{"compound": "antifluorite Rb2O", "space_group": "Fm-3m", "method": "WC", "volume of the conventional unit cell (Z = 4) [Å³]": 300.1}